Formula & Space group & Method & Remark & Result \\
\hline
rock-salt SrSe & Fm-3m & r2SCAN+D3(BJ) & - & unit cell volume 243.2 Å³; number of atoms in the cell 8; volume per atom 30.40 Å³ \\
LiAgZnF6 & P42nm & r2SCAN & - & volume of the conventional unit cell (18 atoms) 211.3 Å³ \\
InCo$_4$U & F$\bar{4}$3m & PET-OMat-S (machine-learned potential) & - & cell volume V 336.5 Å³; number of formula units Z 4 \\
La2AlRuO6 & P21/c & r2SCAN & - & unit cell volume 234.6 Å³; number of atoms in the cell 20 \\
AlIrZr & P6$_3$/mcm & HSE06 & - & cell volume 596.9 Å³; number of atoms in the cell 36 \\
Ga$_6$As$_5$Sb & Cm & GFN1-xTB (tight binding) & - & volume of the conventional unit cell 628.2 Å³; number of atoms in the cell 24 \\
BiHgLiF$_6$ & P3 & PBEsol & - & cell volume V 110.1 Å³; number of formula units Z 1 \\
AgHfSi & P$\bar{6}$m2 & PBEsol+SOC & - & conventional cell volume (3 atoms) 49.95 Å³ \\
In7AlAs8 & Pmmm & PBEsol & - & cell volume 353.9 Å³; number of atoms in the cell 16 \\
Sb$_2$InSn & Cmmm & MACE-MPA-0 (machine-learned potential) & - & conventional cell volume 231.3 Å³; number of atoms in the cell 8 \\
RbFeF3 & Pm-3m & PBE & not the ground state & cell volume 74.95 Å³; number of atoms in the cell 5 \\
Ni4Cu & C2/m & HSE06 & doubtful: the cell isn't fully relaxed & cell volume V (Z = 2) 116.9 Å³; volume per atom 11.69 Å³ \\
YbCl$_2$ (ytterbium(II) chloride) & Pbca & r2SCANh & - & unit cell volume 603.4 Å³; number of formula units Z 8 \\
Bi$_4$GaAl$_3$ & P$\bar{4}$3m & PBEsol & - & volume of the conventional unit cell 256.1 Å³; number of formula units Z 1; volume per atom 32.02 Å³ \\
Sn$_2$InNi$_3$ & P6/mmm & N12 & - & cell volume 100.4 Å³; number of atoms in the cell 6 \\
BaCaHf$_2$O$_6$ & P4/mmm, no. 123 & PBE & doubtful & volume of the unit cell 143.0 Å³; number of formula units Z 1; volume per atom 14.30 Å³ \\
Ga$_2$Ru & Fddd & PBEsol & - & unit cell volume (Z = 8) 332.7 Å³; volume per atom 13.86 Å³ \\
TaCsCl$_3$ & P6$_3$/mmc & r2SCAN & doubtful: the cells may be in different spin or electronic states, so their differences needn't come from the stated change & conventional cell volume (10 atoms) 276.9 Å³ \\
K3CrH5 & P4/mmm & r2SCAN & - & cell volume (Z = 1) 174.2 Å³; volume per atom 19.35 Å³ \\
NbYCS & R3m & r2SCAN & - & unit-cell volume (hexagonal axes, Z = 3) 190.9 Å³ \\
L10 manganese aluminum & - & HSE06 & doubtful & unit cell volume (Z = 1) 30.45 Å³ \\
FeCoAs2 & Pmn21 & PBEsol & - & unit-cell volume (Z = 2) 103.2 Å³; volume per atom 12.90 Å³ \\
scheelite yttrium niobate & - & SevenNet-l3i5 (machine-learned potential) & - & unit-cell volume (Z = 4) 308.6 Å³ \\
SiNb$_2$N$_3$ & P$\bar{3}$m1 & MACE-MPA-0 (machine-learned potential) & - & volume of the conventional unit cell (6 atoms) 60.73 Å³ \\
LaLiSi$_2$S$_6$ & C2 & r2SCAN & - & volume of the conventional unit cell (20 atoms) 467.8 Å³ \\
Hg6SeSTe4 & C222 & PBE & - & unit cell volume 817.8 Å³; number of atoms in the cell 24 \\
ZnO & Pm-3n & HSE06 & - & volume of the unit cell 175.4 Å³; number of atoms in the cell 12 \\
InNiCu$_2$ & P4/mmm & LDA & - & volume of the conventional unit cell 51.06 Å³; number of atoms in the cell 4 \\
Bi2STeI2 & P3m1 & optB88-vdW & - & unit cell volume 216.7 Å³; number of formula units Z 1 \\
Pr2Cd3Sb4 & P-3m1 & r2SCAN+rVV10 & - & cell volume 554.6 Å³; number of atoms in the cell 18; volume per atom 30.81 Å³ \\
In$_2$AgNaS$_4$ & Imma & r2SCAN & - & cell volume 648.3 Å³; number of formula units Z 4 \\
InAgCa$_2$S$_4$ & Cm & PBEsol & - & cell volume V (Z = 2) 421.2 Å³; volume per atom 26.32 Å³ \\